First-principles data

formula	space group	case	functional	remark	result
SrYF5	#15	Mg replacing Y	r²SCAN with HSE06 band edges	further charges may be stable	no. of unpaired e⁻ (charge 0) 1; no. of unpaired e⁻ (charge -1) 0.00
2H-GaAs	-	As on the Ga site	r²SCAN with HSE06 band edges	further charges may be stable	no. of unpaired e⁻ (charge +2) 0.00; no. of unpaired e⁻ (charge +1) 1; no. of unpaired e⁻ (charge 0) 0.00
VO(PO4)	#85	Mo replacing vanadium	r²SCAN+rVV10 with HSE06 band edges	further charges may be stable	no. of unpaired e⁻ (charge +1) 0.00; no. of unpaired e⁻ (charge 0) 1
HgCdO2	#166	F replacing O	r²SCAN with HSE06 band edges	further charges may be stable	no. of unpaired e⁻ (charge +1) 0.00; no. of unpaired e⁻ (charge 0) 1